Computed values

1. K₂SeSO₈ (space group P1, No. 1): PBEsol mean electronic dielectric constant ε∞ 2.401, directionally averaged long-wavelength refractive index 1.550
2. monoclinic AlNbO₄, free holes: HSE06 + spin-orbit coupling (remark: The holes are so heavy that they may hop rather than move in bands, which the calculation assumes) maximum PF/τ at 300 K 14 ×10¹⁰ W/(m K² s), maximum PF/τ at 600 K 17 ×10¹⁰ W/(m K² s), maximum PF/τ at 900 K 18 ×10¹⁰ W/(m K² s)
3. PdSe (space group P4₂/mbc, No. 135): PBEsol formation enthalpy -0.33 eV per atom
4. Mg₃Te₂Se (space group Cc, No. 9), selenium interstitial: DD-RSH-CAM (2+/1+) CTL above the VBM 0.49 eV, (2+/1+) CTL below the CBM 3.43 eV, (1+/0) CTL above the VBM 0.85 eV, (1+/0) CTL below the CBM 3.07 eV, (0/2-) CTL above the VBM 2.72 eV, (0/2-) CTL below the CBM 1.20 eV
5. Pt2Ni3Al5 (space group P4/mmm), neutral Pt-on-Al antisite (site 3 of 3), 40-atom cell, from the pure elements: PET-OMat-S (machine-learned potential) E_form 0.42 eV
6. SrCaMgSbP (space group Cmc2₁, No. 36): HSE06 theoretical VBM–CBM gap 1.48 eV
7. Y₂PPo (space group R3̄m, No. 166): Ziman's formula (on r2SCAN's electron-phonon coupling, with PBEsol's spin-orbit correction) phonon-limited TCR at 300 K (r2SCAN, including any SOC correction) 0.363 % per K
8. Si0.3125Ge0.6875/Si on Si0.25Ge0.75(001): HSE06 + spin-orbit coupling conduction band offset Ec(second layer) − Ec(first layer) -0.625 eV, valence band offset Ev(first layer) − Ev(second layer) 0.350 eV, theoretical band gap of the first layer 0.902 eV, theoretical band gap of the second layer 0.627 eV
9. In₇Te₁₀ (space group R32, No. 155): HSE06 theoretical minimum vertical band gap 1.779 eV
10. Ca₄Ru₂O₉(001) surface (space group P2₁/c, No. 14), outermost layer O, subsurface O and O, from the bulk band edges: HSE06 E_vac − E_CBM 3.79 eV
11. CdSiP2 (space group I-42d), P vacancy: DD-RSH-CAM (remark: further charges may be stable) ZPL position for hole capture by a center of charge -1 1.07 eV, Franck–Condon relaxation energy on hole trapping by the -1 charge state 0.22 eV, average phonon energy for hole capture in charge state -1 33 meV, lower bound on the HR factor for hole capture at charge -1 6.8, classical activation energy for non-radiative capture of a hole by the defect with charge -1 0.79 eV, emission peak energy for radiative hole capture in charge state -1 0.84 eV
12. orthorhombic PdSi: r2SCAN shear modulus μ 66.7 GPa, Young's modulus (Y) 176 GPa, Poisson's ratio 0.32, ρ 7.56 g/cm^3, modulus of hydrostatic compression 162 GPa, Ranganathan–Ostoja-Starzewski anisotropy index 1.2 [experiment: density = 7.693 g/cm³ (MnP type, X-ray density)]